Simulation summary

r²SCAN+rVV10 gives a (1 1 1̄)-oriented SbB₃O₆ surface [C2] a surface energy of 0.9 J/m2. DFT (r2SCAN) predicts that a (1 0 0)-oriented Ni₂La₅SrN₆ surface [P4mm] has a surface energy of 0.8 J/m2. DFT (PBEsol) gives a (0001)-oriented Mo₄Ti surface [R3̄m] (13.6 Å slab) a surface energy of 3.1 J/m2. r²SCAN+rVV10 gives a (0 0 1)-oriented VBa₂Se₄ surface [P2₁/m] (Ba-terminated, with Se beneath) a surface energy of 0.5 J/m2. r²SCAN+rVV10 gives a (1 0 0)-oriented cotunnite-type PbBr₂ surface (Br-terminated, with Br and Pb beneath) a surface energy of 0.4 J/m2. r²SCAN+rVV10 gives a (0001)-oriented LiSbTe₂ surface [R3̄m] (remark: may be polar) a surface energy of 0.6 J/m2. DFT (r2SCAN) gives a (2 1 1)-oriented OsO₂ surface [P4₂/mnm] a surface energy of 1.9 J/m2. DFT (r2SCAN) gives a (1 0 1)-oriented Mo₂ZrN₄ surface [Cc] (remark: may be polar) a surface energy of 2.5 J/m2. MACE-MPA-0 (machine-learned potential) predicts that the (100) surface of orthorhombic LaYO3 [Pnma] (12.1 Å film) has a surface energy of 0.9 J/m2. DFT (r2SCAN) predicts that a (101̄1)-oriented CuPtBa₆ surface [R3̄] (remark: perhaps lowered by a distortion) has a surface energy of 0.4 J/m2. hybrid DFT (HSE06) predicts that a (0 0 1)-oriented Ba₃Si₂As₄ surface [C2/c] (9.7 Å slab) has a surface energy of 0.4 J/m2. DFT (r2SCAN) gives a (1 0 3)-oriented FeMn₅As₄ surface [P4̄m2] a surface energy of 0.7 J/m2.